ordered AlAs₀.₈Sb₀.₂ (space group #166)
functional: PET-OMAD-S (machine-learned potential)
volume of the conventional unit cell (hexagonal axes): 569.7 Å³
number of atoms in the cell: 30

ordered Sc₀.₇₅Al₀.₂₅N (space group #166)
functional: DFT-LDA
cell volume V (hexagonal axes): 244.4 Å³
number of atoms in the cell: 24
volume per atom: 10.18 Å³

Sc₆CoYBr₁₂ (space group #148)
functional: r²SCAN+rVV10
volume of the conventional unit cell (hexagonal axes, 60 atoms): 1601 Å³
volume per atom: 26.69 Å³

AgAuCu2In8 (space group I4/mmm)
functional: HSE06 hybrid DFT
unit cell volume: 542.9 Å³
number of formula units Z: 2
volume per atom: 22.62 Å³

Cu₂Pd₄Fe₃ (space group #12)
functional: r2SCAN meta-GGA
volume of the conventional unit cell (18 atoms): 241.7 Å³

MoTa₂B₆ (space group #166)
functional: DFT (PBE)
unit cell volume (hexagonal axes): 245.8 Å³
number of atoms in the cell: 27

D022 niobium trialuminide
functional: DFT (PBEsol)
cell volume (Z = 2): 125.2 Å³

BiCuK₂Br₆ (space group #225)
functional: RPBE
unit-cell volume (Z = 4): 1396 Å³